Calculated properties

compound & space group & theory & remark & result \\
\hline
orthorhombic Co$_{3}$Fe & Cmmm, no. 65 & PBEsol & another spin order may be lower & total magnetic moment per formula unit 7.27 μB \\
monoclinic CdMnSiO₅ & C2/c & PBE+U & other calculations of this phase find no net moment & magnetic moment per formula unit 3.00 μB \\
LuCu2O4 & I41/a & MGGAC & other calculations of this phase find no net moment & total magnetic moment 1.00 μB/formula unit \\
tetragonal Eu$_{2}$Li$_{6}$P$_{5}$ & I4/mmm, no. 139 & r2SCAN & - & magnetic moment per formula unit 13.1 μB \\
rhombohedral Zr$_{4}$AsTe$_{5}$ & R$\bar{3}$m, no. 166 & r2SCAN & - & magnetic moment 0.00 μB/formula unit \\
rhombohedral Mn$_{2}$Mg$_{2}$S$_{3}$Te & R3m, no. 160 & r2SCAN & another spin order may be lower & total magnetic moment 10.0 μB per formula unit \\
hexagonal AlZnGd & P6$_{3}$mc, no. 186 & r2SCAN & - & net moment per formula unit 0.00 μB \\
hexagonal Ni$_{7}$B & P6$_{3}$/mmc, no. 194 & r2SCAN & the magnetic order is undecided & net magnetic moment 0.00 μB per formula unit \\